First-principles data

PBEsol+DMFT run on Nb4Co3Ir [Pm] finished: electronic heat capacity coefficient γ = 16.032 mJ/(mol K²)
PBEsol+DMFT run on VNbCN [C2/m], at 3 GPa finished: electronic heat capacity coefficient γ = 4.400 mJ/(mol K²)